CuAl5Te8 in #5 / r²SCAN+rVV10 / Vzz(Cu): 0.41 ×10²¹ V/m² / (Vxx − Vyy)/Vzz at the Cu site: 0.97 / absolute value of the nuclear quadrupole coupling constant of copper: 2.21 MHz / frequency of the uppermost Cu NQR line: 1.27 MHz